* Sc2MnO3S (P-6m2, No. 187): PBEsol (remark: doubtful) volume of the unit cell (7 atoms) 106.0 Å³, volume per atom 15.14 Å³
* Ac3SnN (Pm-3m, No. 221): r²SCAN+rVV10 volume of the conventional unit cell (Z = 1) 149.0 Å³
* Rb2SnO2 (P2_12_12_1, No. 19): r2SCAN cell volume (20 atoms) 488.4 Å³, volume per atom 24.42 Å³
* BaZn2Si2 (I4/mmm, No. 139): optB88-vdW volume of the unit cell 212.7 Å³, number of formula units Z 2, volume per atom 21.27 Å³
* AlGa3P4 (P3m1, No. 156): LDA unit cell volume 160.5 Å³, number of formula units Z 1
* Ca4TaNbP6 (C2, No. 5): PBEsol unit-cell volume 600.9 Å³, number of atoms in the cell 24
* CuGaI2 (I4/mcm, No. 140): r²SCAN+rVV10 unit cell volume (Z = 4) 446.2 Å³, volume per atom 27.89 Å³
* K2NiF5 (Cmmm, No. 65): r²SCAN+U cell volume V 243.2 Å³, number of atoms in the cell 16
* Ni9S10 (P-1, No. 2): r2SCAN unit cell volume (19 atoms) 272.1 Å³
* Mg8Cd8Te8Se7S (P1, No. 1): HSEsol unit-cell volume 951.0 Å³, number of formula units Z 1
* luzonite-type InGa3P4 (P-43m): GFN1-xTB (tight binding) volume of the unit cell 185.1 Å³, number of formula units Z 1, volume per atom 23.14 Å³
* CuZnO2 (Pmma, No. 51): PBEsol unit cell volume (Z = 2) 108.6 Å³
* Y4Ni3Ga (Pmm2, No. 25): r2SCAN cell volume (8 atoms) 167.5 Å³, volume per atom 20.94 Å³
* Na2MgCoF6 (R3, No. 146): MACE-MPA-0 (machine-learned potential) unit cell volume (hexagonal axes) 371.0 Å³, number of atoms in the cell 30
* CsInBr4 (Pnma): r²SCAN+rVV10 unit-cell volume (24 atoms) 944.4 Å³
* Ni3In2S2 (R-3m, No. 166): r2SCAN volume of the conventional unit cell (hexagonal axes) 337.5 Å³, number of formula units Z 3